According to r2SCAN, ReCo2 [Fd-3m] has an elastic shear modulus of 118 GPa and a Young's modulus of 313 GPa.
According to r2SCAN, Mg4Rh2PtAu [R-3m] has an elastic shear modulus of 66.5 GPa, a Young's modulus of 169 GPa, a ν of 0.27, a density of 9.42 g cm⁻³, a bulk modulus of 125 GPa and a universal anisotropic index of 0.37.
According to r2SCAN, ScCoIrSn [#216] has an elastic shear modulus of 75.4 GPa, a Young's modulus of 196 GPa, a ν of 0.30, a density of 10.7 g cm⁻³, a bulk modulus of 161 GPa and a universal anisotropic index of 0.55.
Measurements on BaAl4 (I4/mmm) find a density of 3.54 g/cm³ (X-ray density). At the r2SCAN level, BaAl4 [I4/mmm] shows an elastic shear modulus of 37.1 GPa, a Young's modulus of 90.7 GPa, a ν of 0.22, a density of 3.45 g cm⁻³, a bulk modulus of 54.0 GPa and a universal anisotropic index of 0.03.
At the r²SCAN+U+rVV10 level, CuFe2Cl6 [Cc] shows an elastic shear modulus of 7 GPa and a Young's modulus of 18 GPa.
At the r2SCAN level, LaY11 [P6/mmm] shows an elastic shear modulus of 21.5 GPa, a Young's modulus of 54.0 GPa, a ν of 0.26, a density of 4.54 g cm⁻³, a bulk modulus of 36.9 GPa and a universal anisotropic index of 0.26.
At the r2SCAN level, Ti7Sn3H2 [#65] shows an elastic shear modulus of 49 GPa and a Young's modulus of 128 GPa.
At the r2SCAN level, Fe6AlB2 [#71] shows an elastic shear modulus of 89.2 GPa, a Young's modulus of 230 GPa, a ν of 0.29, a density of 6.85 g cm⁻³, a bulk modulus of 180 GPa and a universal anisotropic index of 0.87.
At the r²SCAN+rVV10 level, cesium plutonyl chloride [#12] shows an elastic shear modulus of 7.5 GPa, a Young's modulus of 19.7 GPa, a ν of 0.32, a density of 4.47 g cm⁻³, a bulk modulus of 17.5 GPa and a universal anisotropic index of 0.67.
According to r2SCAN, Ti3Cu4Si4 [Immm] has an elastic shear modulus of 85.9 GPa, a Young's modulus of 217 GPa, a ν of 0.27, a density of 5.69 g cm⁻³, a bulk modulus of 155 GPa and a universal anisotropic index of 0.17.
According to r2SCAN, CaZr(SO4)3 [#161] has an elastic shear modulus of 18.7 GPa, a Young's modulus of 51.7 GPa, a ν of 0.38, a density of 2.53 g cm⁻³, a bulk modulus of 71.4 GPa and a universal anisotropic index of 8.9.
At the r2SCAN level, Zr4MoIn3 [#123] shows an elastic shear modulus of 34.6 GPa, a Young's modulus of 93.5 GPa, a ν of 0.35, a density of 7.80 g cm⁻³, a bulk modulus of 104 GPa and a universal anisotropic index of 1.4.
According to r2SCAN, NbNi6Zn5 [P2/m] has an elastic shear modulus of 57.4 GPa, a Young's modulus of 155 GPa, a ν of 0.35, a density of 8.85 g cm⁻³, a bulk modulus of 174 GPa and a universal anisotropic index of 3.6.
According to r²SCAN+rVV10, TlHo3(AsO4)4 [Pmmn] has an elastic shear modulus of 58 GPa and a Young's modulus of 154 GPa.
According to r2SCAN, LaY3 [P63/mmc] has an elastic shear modulus of 23.4 GPa, a Young's modulus of 57.6 GPa, a ν of 0.23, a density of 4.77 g cm⁻³, a bulk modulus of 35.8 GPa and a universal anisotropic index of 0.10.
At the r2SCAN level, La3Pd2Si2N3 [I4/mmm] shows an elastic shear modulus of 62.9 GPa, a Young's modulus of 164 GPa, a ν of 0.30, a density of 7.04 g cm⁻³, a bulk modulus of 135 GPa and a universal anisotropic index of 0.41.